{"formula": "trigonal CDy2N2O2", "sg": "P-3m1, trigonal", "case": "valence-band holes", "xc": "r2SCAN + SOC", "Seebeck coefficient α for a doping density of 1e+18/cm³ at 600 K [μV/K]": 798, "Seebeck coefficient α for a doping density of 1e+19/cm³ at 600 K [μV/K]": 600, "Seebeck coefficient α for a doping density of 1e+20/cm³ at 600 K [μV/K]": 401, "Seebeck coefficient α for a doping density of 1e+21/cm³ at 600 K [μV/K]": 206}
{"formula": "cubic Cs-Bi compound Cs3Bi", "sg": "Fm-3m, cubic", "case": "valence-band holes", "xc": "HSE06 + SOC", "Seebeck coefficient α for a doping density of 1e+18/cm³ at 600 K [μV/K]": 523, "Seebeck coefficient α for a doping density of 1e+19/cm³ at 600 K [μV/K]": 438, "Seebeck coefficient α for a doping density of 1e+20/cm³ at 600 K [μV/K]": 247, "Seebeck coefficient α for a doping density of 1e+21/cm³ at 600 K [μV/K]": 88}
{"formula": "cubic silver indium sulfide (AgIn5S8)", "sg": "F-43m, cubic", "case": "valence-band holes", "xc": "HSE06 + SOC", "Seebeck coefficient α for a doping density of 1e+18/cm³ at 600 K [μV/K]": 791, "Seebeck coefficient α for a doping density of 1e+19/cm³ at 600 K [μV/K]": 595, "Seebeck coefficient α for a doping density of 1e+20/cm³ at 600 K [μV/K]": 396, "Seebeck coefficient α for a doping density of 1e+21/cm³ at 600 K [μV/K]": 195}
{"formula": "orthorhombic ordered Mg0.5Zn0.5S", "sg": "Pmc21, orthorhombic", "case": "electron transport", "xc": "r2SCAN + SOC", "Seebeck coefficient α for a doping density of 1e+18/cm³ at 600 K [μV/K]": -405, "Seebeck coefficient α for a doping density of 1e+19/cm³ at 600 K [μV/K]": -214, "Seebeck coefficient α for a doping density of 1e+20/cm³ at 600 K [μV/K]": -72}